{"compound": "Ca27Po2S25", "space_group": "Immm", "method": "DFT (r2SCAN)", "unit-cell volume (Z = 2) [Å³]": 2579}
{"compound": "Ta2TiCN2", "space_group": "Ama2", "method": "DFT (r2SCAN)", "unit cell volume [Å³]": 271.1, "number of formula units Z": 4}
{"compound": "EuCu2Ge2", "space_group": "Fmmm", "method": "DFT (PBEsol)", "cell volume V (Z = 4) [Å³]": 341.6}
{"compound": "Ca4BiO(BO3)3", "space_group": "Cm", "method": "r²SCAN+rVV10", "volume of the conventional unit cell [Å³]": 453.6, "number of formula units Z": 2}
{"compound": "Ti6Ga2C", "space_group": "P-62m", "method": "DFT (PBEsol)", "cell volume V [Å³]": 129.8, "number of formula units Z": 1, "volume per atom [Å³]": 14.42}
{"compound": "Cu3SnO4", "space_group": "C2/m", "method": "r²SCAN+rVV10", "cell volume V (Z = 2) [Å³]": 198.6, "volume per atom [Å³]": 12.41}
{"compound": "(P3N3Br2Cl4)(Br2)", "space_group": "Cm", "method": "r²SCAN+D4", "cell volume (28 atoms) [Å³]": 721.3}
{"compound": "LiRh2Ge", "space_group": "Fm-3m", "method": "hybrid DFT (HSE06)", "cell volume V (Z = 4) [Å³]": 198.7, "volume per atom [Å³]": 12.42}
{"compound": "As2O3", "space_group": "R3m", "method": "HSE06+D3", "unit-cell volume (hexagonal axes) [Å³]": 265.2, "number of atoms in the cell": 15}
{"compound": "Ga2AlNAs2", "space_group": "P-3m1", "method": "DFT (PBEsol)", "unit cell volume [Å³]": 92.41, "number of formula units Z": 1}
{"compound": "AlBN2", "space_group": "Pc", "method": "DFT (r2SCAN)", "conventional cell volume [Å³]": 71.81, "number of formula units Z": 2}
{"compound": "Fe7Ti5O18", "space_group": "P1", "method": "r²SCAN+U", "volume of the unit cell [Å³]": 316.2, "number of atoms in the cell": 30}
{"compound": "Zn4CuGaO6", "space_group": "P2/m", "method": "DFT (LDA)", "cell volume [Å³]": 113.2, "number of formula units Z": 1}
{"compound": "delta-TaN", "method": "LAK", "cell volume V (Z = 4) [Å³]": 87.40, "volume per atom [Å³]": 10.93}
{"compound": "Ba3Pd2", "space_group": "P63/mmc", "method": "DFT (r2SCAN)", "unit-cell volume [Å³]": 409.6, "number of atoms in the cell": 10}
{"compound": "SrBa3S4", "space_group": "P4/mmm", "method": "PET-OMat-S (machine-learned potential)", "volume of the conventional unit cell [Å³]": 258.5, "number of formula units Z": 1}